Simulation summary

formula & symmetry & functional & cell volume per atom [A^3/atom] \\
\hline
CsLiYBr$_5$ & C2/c & r²SCAN+rVV10 & 36 \\